Calculated properties

r2SCAN meta-GGA gives NbAgIn2 (P4/mmm) a partial DOS of Nb 4d states at E_F per eV and Nb atom of 0.69, a partial DOS of Ag 4d states at E_F per eV and Ag atom of 0.033, a partial DOS of In 5s states at E_F per eV and In atom of 0.014 and a partial DOS of In 5p states at E_F per eV and In atom of 0.089.
r2SCAN meta-GGA predicts that ZrFe4Zn8 (I4/mmm) has a partial DOS of Zr 4d states at E_F per eV and Zr atom of 1.05, a partial DOS of Fe 3d states at E_F per eV and Fe atom of 1.05 and a partial DOS of Zn 3d states at E_F per eV and Zn atom of 0.017.